DFT results

Task: estimate the r2SCAN meta-GGA result for orthorhombic Ru₅Si₃ (Pbam).
Answer: DOS at the Fermi level 0.66 per eV per atom

Task: estimate the r2SCAN meta-GGA result for orthorhombic Nb₅Ta₆Sb (Immm).
Answer: DOS at the Fermi level 1.09 per eV per atom

Task: estimate the r2SCAN+rVV10 result for trigonal Sn₃Sb₂Se₆ (P3̄).
Answer: DOS at the Fermi level 0.024 per eV per atom

Q: What does r2SCAN meta-GGA give for hexagonal Zr₃Hf₂Sc (P6̄2m)?
A: The DOS at the Fermi level is 0.68 per eV per atom.